Simulation summary

Crystal & Symmetry & Method & Result \\
\hline
Cu3PSe4 & I-42m & SevenNet-0 (machine-learned potential) & unit-cell volume 335.4 Å³; number of atoms in the cell 16 \\
Bi2 Mg2 Na1 Rb1 & P4mm, no. 99 & GGA-PBEsol & unit-cell volume (6 atoms) 197.4 Å³; volume per atom 32.91 Å³ \\
Ge2 Si1 Ta1 & P-4m2, no. 115 & LDA & unit-cell volume (4 atoms) 90.21 Å³; volume per atom 22.55 Å³ \\
Cl5 Cr2 Cs2 F1 & Cc, no. 9 & r2SCAN+U & unit-cell volume (Z = 4) 1087 Å³ \\
Cs2 F6 Ni1 & Fm-3m, no. 225 & r²SCAN & unit-cell volume 703.1 Å³; number of formula units Z 4; volume per atom 19.53 Å³ \\
As1 La1 S1 & Pnma, no. 62 & HSE & unit-cell volume 574.6 Å³; number of formula units Z 8 \\
Ga1 S1 Sc2 & C2/m, no. 12 & HSE & unit-cell volume 152.8 Å³; number of atoms in the cell 8 \\
Y2Co3Ni & R-3m & r²SCAN & unit-cell volume (hexagonal axes) 279.0 Å³; number of formula units Z 3 \\